First-principles data

formula	space group	case	method	remark	result
α-Al2O3	-	calcium-for-aluminum substitution neighboring an aluminum-site vacancy	PBE0	Ca_Al–v_Al(+3) can rearrange into a lower defect; the host may rearrange around Ca_Al–v_Al(+3); Ca_Al–v_Al(+2) can rearrange into a lower defect; the host may rearrange around Ca_Al–v_Al(+2); Ca_Al–v_Al can rearrange into a lower defect	transition level ε(+3/+2) measured from the VBM 0.49 eV
La5MgIr3O16	P-1	-	r2SCAN	-	compression modulus 152 GPa
Ba2In13Ir4	Cmc21	-	r2SCAN	-	absorptive part of the interband relative permittivity at 3 eV 13; absorptive part of the interband relative permittivity at 5 eV 8.2
Ca6O8Ti	Fm-3m	-	TASK	-	calculated TASK band gap indirectness (E_dir − E_g) 0.00 eV
InMnGaF6	P312	-	PBEsol	-	average volume per atom 16.3 Å³ per atom
Cu2MgSnSe4	I-4	Cu vacancy, site 2c at 0 0.5 0.25	r2SCAN with HSE06 band edges	-	transition level ε(0/−1) measured from the VBM 0.05 eV; transition level ε(0/−1) measured down from the CBM 0.92 eV
CSiVZr	P-3m1	-	PET-OMAD-S (machine-learned potential)	-	average volume per atom 13.4 Å³ per atom
GdLa7O12	I212121	-	r2SCAN	-	hole effective mass along [010] 7.5 m0; a-axis hole mass m_h,a 8.7 m0; hole effective mass along the c axis 9.0 m0
AlAsO4	Cmmm	-	LDA	-	shear sound speed (polycrystalline) 5.342 km/s; Debye temperature from elastic constants 851.2 K
GeSiTi2	Pmma	-	PBEsol	-	intrinsic resistivity at 300 K 30.8 μΩ cm
O7Ta2Th	C2/m	at 300 K	r2SCAN	-	median velocity of phonons carrying heat along the best-conducting direction 2.7 km/s; median lifetime of heat-carrying phonons along the direction of highest thermal conductivity 1.7 ps
BaNb2O3(PO4)2	R-3c	-	r2SCAN	-	average phonon frequency of the Ba atoms 78 cm^-1; average phonon frequency of the Nb atoms 248 cm^-1; average phonon frequency of the P atoms 641 cm^-1; average phonon frequency of the O atoms 476 cm^-1
Ba5Bi2OTe	P4/mmm	-	r2SCAN	-	Debye temperature from elastic constants 177.0 K
C11H19Cl2NO3RuS2	P-1	-	r2SCAN+rVV10	-	E(VB) − E(VB−1) 0.00 eV
ClO3SeTb	Pnma	-	r2SCAN	-	Pugh ratio (K/G) 2.01; longitudinal speed of sound 3.88 km/s; sound velocity v_T (shear mode) 2.13 km/s; average sound velocity 2.37 km/s; Debye temperature T_D 266 K; κ_min 0.64 W/m·K
F6GaK2Li	Fm-3m	potassium-on-lithium antisite	r2SCAN with HSE06 band edges	further charges may be stable	ZPL energy for electron capture by the +1 charge state 6.88 eV; structural relaxation energy after a defect of charge +1 captures an electron 2.99 eV; mean phonon energy E_ph for capture of an electron by the +1 charge state 49 meV; Huang–Rhys factor (lower bound) for electron capture in the +1 charge state 60.6; classical barrier for nonradiative electron capture in the +1 charge state 1.27 eV; luminescence band maximum for radiative capture of an electron by the defect with charge +1 3.89 eV
BaO3V	R-3m	double counting: following, bands: r2scan, kelvin: 600	r2SCAN+DMFT at 600 K	-	smaller of the magnetic-ion shares of the valence and conduction band edge states in DMFT, taken as 0 when no gap exists or a wide band sets it 0.00 %
NiAl–CdSe (000-1) interface	-	-	r2SCAN with HSE06 band edges	this method failed a lab check: a barrier's change between two contacts on one III–V crystal; this method failed a lab check: a barrier's change between two nitrides or other such compounds on Si or Ge	Schottky barrier to the conduction band -0.319 eV; Schottky barrier to the valence band 1.73 eV
GaS5ScSr2	Cmc21	-	r2SCAN	-	maximum longitudinal piezoelectric stress coefficient 0.17 C m⁻²; max. longitudinal piezo coefficient d 2.0 pC/N; maximum shear piezoelectric coefficient d 5.0 pC/N; hydrostatic d coefficient magnitude 2.7 pC/N; maximum longitudinal piezoelectric voltage coefficient 17.5 mV m/N; highest electromechanical coupling constant K² (thickness mode) 0.2 %
As4BeMgSi2	I-4	electrons in the conduction band	HSE06+SOC	-	peak thermoelectric power factor per relaxation time at 300 K for a thermopower magnitude of 100 μV/K or more 8.1 ×10¹⁰ W/(m K² s); peak thermoelectric power factor per relaxation time at 600 K for a thermopower magnitude of 100 μV/K or more 36 ×10¹⁰ W/(m K² s)
a-As31S25Sb26Se18	-	-	r2SCAN+rVV10	a learned potential made the glass; this method failed its lab check; its conductivities tend to be low	harmonic (Allen-Feldman) thermal conductivity at 600 K 0.160 W/m·K
Ge3Te4	C2/m	-	r2SCAN+rVV10	-	mean interband ε″ (800–2500 nm) 20
NbV2	P63/mmc	-	r2SCAN	-	plasma frequency ω_p 2.42 eV; root-mean-square Fermi velocity 1.98 ×10⁵ m/s; ρ_0λ product 18.8 ×10⁻¹⁶ Ω m²; lowest Drude plasma frequency 2.41 eV; ħω_p (max) 2.44 eV; resistivity × MFP along the best axis 18.4 ×10⁻¹⁶ Ω m²
half-Heusler RuSbV	F-43m	-	r2SCAN	-	electron occupation of the 3d subshell per vanadium atom 3.8; occupied V 3d band center relative to the valence band maximum -1.45 eV; electron occupation of the 4d subshell per ruthenium atom 7.6; occupied Ru 4d band center relative to the valence band maximum -2.48 eV; electron occupation of the 5s subshell per antimony atom 1.5; occupied Sb 5s band center relative to the valence band maximum -10.05 eV
KCuCo3O8	C2/m	-	r2SCAN+U	-	net magnetization 0.08 μB per atom
Pm-3m YB6(110) on Fm-3m NaCl(100)	-	-	r2SCAN+rVV10 with HSE06 band edges	this method failed a lab check: a barrier's change between two metals on one substrate	Schottky barrier to the conduction band 1.75 eV; Schottky barrier to the valence band 4.93 eV
GaNiSn	R-3m	-	PBEsol	-	rigidity modulus 39 GPa; Young modulus 105 GPa
Si7Sn3	R3m	on the lattice of Ge3Si7	PBEsol	-	lowest ω_opt(Γ) (< 0 if imaginary) 14.60 cm^-1
Sr2NiRh3Ga4	P-4m2	-	r2SCAN	-	reflectivity at 450 nm 56 %; reflectivity at 550 nm 58 %; reflectivity at 633 nm 63 %; reflectivity at 650 nm 64 %
BaCuZn2	R-3m	-	r2SCAN	-	formation energy from the elements -0.18 eV/atom
BiLi4MnO6	C2	-	HSE06	-	calculated minimum direct energy gap 2.35 eV; calculated band gap in the presence of spin-orbit coupling 2.20 eV
Ti5Si2P2	Cmce	-	PBEsol	-	net magnetization 0.00 μB per atom